First-principles data

hybrid DFT (HSE06) gives BaCF (C2/m, no. 12) (+2.4% biaxial strain in the (001) plane, other dimensions held) a calculated smallest direct gap of 4.789 eV. HSE12s gives CsSrCl3 (P4/mbm) a calculated smallest direct gap of 6.678 eV. hybrid DFT (HSE06) predicts that LiNbO3-type ZnSnO₃ has a calculated smallest direct gap of 3.151 eV. Measurements on it find a band gap of 3.4 eV. HSE06+D3(BJ) gives rhombohedral WS₂ (+1.5% shear strain between [1-100] and [11-20]) a calculated smallest direct gap of 2.331 eV. Measurements on unstrained WS2 (3R, R3m) find a smallest direct gap of 2.06 eV (77 K, A exciton transition energy, exciton binding not added).